When Pd3Nb2Se8 in Pbam is calculated with PBEsol, the volume of the unit cell (26 atoms) is 573.8 Å³.
When Co2Pt2Fe in Imm2 is calculated with EAM (force field), the volume of the unit cell (Z = 2) is 125.6 Å³.
When MnSb2O6 in P-31m is calculated with PET-OMat-S (machine-learned potential), the volume of the unit cell (Z = 1) is 114.7 Å³.
When HfPd6Tl in P-6m2 is calculated with r2SCAN, the volume of the unit cell (8 atoms) is 129.4 Å³.
We ran MACE-MPA-0 (machine-learned potential) on ordered Zr0.5Ti0.5S2 in Cmmm and found that its volume of the unit cell (12 atoms) is 256.5 Å³.
We ran r2SCAN on CsBa2InPa2O9 in P4/mmm and found that its volume of the unit cell is 249.3 Å³ and its number of formula units Z is 1.
We ran PET-OMAD-S (machine-learned potential) on HfNb4N5 in I4/mmm and found that its volume of the unit cell (Z = 2) is 214.5 Å³ and its volume per atom is 10.73 Å³.
When LaSc2LuO6 in P3m1 is calculated with MACE-MPA-0 (machine-learned potential), the volume of the unit cell is 130.3 Å³ and the number of atoms in the cell is 10.
We ran PBE on Ti2V2Si3Hf in Pmmm and found that its volume of the unit cell (Z = 1) is 119.6 Å³.
When Sn2C3Si3 in Pm is calculated with PET-OMat-S (machine-learned potential), the volume of the unit cell (Z = 1) is 139.4 Å³.
When monoclinic SiAs in C2/m is calculated with HSE06+D3(BJ), the volume of the unit cell is 508.1 Å³, the number of atoms in the cell is 24 and the volume per atom is 21.17 Å³.
We ran r2SCAN on Ta8Ni3Pt in I4122 and found that its volume of the unit cell (Z = 4) is 768.2 Å³ and its volume per atom is 16.00 Å³.
We ran PET-OMat-S (machine-learned potential) on Zr3Si3N8 in R3 and found that its volume of the unit cell (hexagonal axes) is 505.9 Å³, its number of formula units Z is 3 and its volume per atom is 12.05 Å³.
We ran MACE-MPA-0+D3(BJ) (machine-learned potential) on iridarsenite (iridium diarsenide) and found that its volume of the unit cell is 210.3 Å³ and its number of formula units Z is 4.
When HfSnO4 in P-3m1 is calculated with PBE, the volume of the unit cell is 359.6 Å³ and the number of formula units Z is 2.
We ran PET-OMat-S+D3(BJ) (machine-learned potential) on ordered Hf0.25Zr0.75S2 in C2/m and found that its volume of the unit cell (24 atoms) is 521.8 Å³.
We ran r2SCAN on Sr2In3 in Cmce and found that its volume of the unit cell is 651.8 Å³ and its number of formula units Z is 4.
We ran HSE06 on NaCaIrH6 in F-43m and found that its volume of the unit cell (Z = 4) is 372.1 Å³ and its volume per atom is 10.34 Å³.
We ran r2SCAN on Ti2Cr2C3 in C2/m and found that its volume of the unit cell is 147.0 Å³ and its number of atoms in the cell is 14.
We ran OFR2 on ScZrRh2 in P4/mmm and found that its volume of the unit cell is 67.67 Å³ and its number of formula units Z is 1.
When MgZnGe2O6 in R3 is calculated with LDA, the volume of the unit cell (hexagonal axes, 30 atoms) is 287.4 Å³ and the volume per atom is 9.580 Å³.
When Ag3TaS4 in P-43m is calculated with r2SCAN+rVV10, the volume of the unit cell (Z = 1) is 217.7 Å³.
When Cd3ZnSe2Te2 in P3m1 is calculated with PBEsol, the volume of the unit cell is 239.5 Å³ and the number of atoms in the cell is 8.
When CoGa3 in P42/mnm is calculated with PBE, the volume of the unit cell (16 atoms) is 255.4 Å³.